Computed values

iron distannide (FeSn2) (P4/mmm) / PBEsol+DMFT / Sommerfeld coefficient: 22.407 mJ/(mol K²)
SnNi6As (P4/mmm) / r²SCAN / E_hull: 44 meV/atom / cohesive energy (E_coh): 4.38 eV/atom / DOS(EF): 0.50 per eV per atom / γ_bare: 9.52 mJ/(mol K²) / volumetric mass density: 9.56 g cm⁻³ / ΔEf with SOC: -0.125 eV/atom